Simulation summary

PBEsol+DMFT gives Co₂Ge₂PdPt [#38] (external pressure of 3 GPa) a linear specific heat coefficient γ of 29.286 mJ/(mol K²).